Calculated properties

[r²SCAN+U] K2CaOsO6 in Fm-3m: total spin moment = 0.00 μB/formula unit
[r²SCAN] Sc3FeCo8 in #160: total spin moment = 13.21 μB/formula unit
[r²SCAN+U] K4Co2Ta2O11 in #166: total spin moment = 0.00 μB/formula unit
[r²SCAN] WCoSi in #62 (remark: the magnetic order is undecided): total spin moment = 0.00 μB/formula unit